DFT results

Within a learned potential, on a structure that the potential relaxed and DFT didn't, Ti4C3Te (P63/mmc) is found to have an equilibrium volume V0 from ML force field relaxation only (no DFT relaxation) of 12.32 Å^3/atom, a formation energy from a machine-learning potential on its own relaxed structure without DFT relaxation of -0.810 eV/atom and a MLIP energy above competing phases (MLIP-relaxed structure, no DFT relaxation) of 81 meV atom⁻¹.